First-principles data

Within derived from r2SCAN and from AFQMC on cohesion (with the RPA's size correction), wurtzite GaN in P63mc is found to have an AFQMC cohesive energy density of 0.405 eV/Å³. SD-Li2PO2N was studied in derived from r2SCAN and from AFQMC on cohesion (with the RPA's size correction), where its AFQMC cohesive energy density equals 0.518 eV/Å³. Li2CaSiO4 in I-42m was studied in derived from r2SCAN and from AFQMC on cohesion (with the RPA's size correction), where its AFQMC cohesive energy density equals 0.544 eV/Å³.